Formula & Space group & Functional & Result \\
\hline
BaLa$_{2}$CrN$_{4}$ & Cmcm, No. 63 & r2SCAN & nearest neighbours (Cr–N) 1.79 Å; nearest neighbours (La–N) 2.50 Å; nearest neighbours (Ba–N) 2.99 Å \\
La$_{2}$AuSb$_{4}$ & P$\bar{4}$m2, No. 115 & r²SCAN+rVV10 & nearest neighbours (Au–Sb) 2.70 Å; nearest neighbours (Sb–Sb) 3.18 Å; nearest neighbours (La–Au) 3.30 Å \\